Simulation summary

## intermetallic ZrTaW4 (F-43m)
r2SCAN meta-GGA results
ratio of absorption cross-section to particle volume for a small sphere suspended in water at wavelengths of 400 to 700 nm: 8.0 μm²/μm³
ratio of absorption cross-section to particle volume for a small sphere suspended in water at wavelengths of 700 to 1350 nm: 3.3 μm²/μm³